MoMg2O4 in P4122, #91 by r2SCAN+U → formation energy -2.59 eV/atom
Cs3Ag2CdCl9 in P-3m1 by r2SCAN+rVV10 → formation energy -1.54 eV/atom
ZrSiO4 in I41/amd, #141 by vdW-DF2 → formation energy -3.39 eV/atom [lab value: formation enthalpy = -2031.2 kJ/mol (α, 298 K)]
FeTi2P3O12 in R-3c, #167 by r2SCAN+U → formation energy -2.68 eV/atom
Fe4CaB4 in P42/n, #86 by r2SCAN meta-GGA → formation energy -0.26 eV/atom
Zn4Au3Co in P4/mmm, #123 by r2SCAN meta-GGA → formation energy -0.15 eV/atom
Mn3MgTbCa2As3O3 in P4/nmm, #129 by r2SCAN meta-GGA → formation energy -1.89 eV/atom
InSrKCl6 in P-31c, #163 by r2SCAN+rVV10 → formation energy -2.12 eV/atom
SnCu4Ca in F-43m, #216 by r2SCAN meta-GGA → formation energy -0.21 eV/atom
Ag7Sb in Fm-3m, #225 by r2SCAN meta-GGA → formation energy 0.05 eV/atom
V2ZrTe4 in Cm, #8 by r2SCAN meta-GGA → formation energy -0.81 eV/atom
Ag3SeF2 in Immm, #71 by r2SCAN meta-GGA → formation energy -0.85 eV/atom